{"compound": "VAlCa2O6", "space_group": "R-3", "method": "r2SCAN+U", "total spin moment per formula unit [μB]": 0.00}
{"compound": "PdLiH", "space_group": "Pmmm", "method": "DFT-r2SCAN", "magnetic moment per formula unit [μB]": 0.00}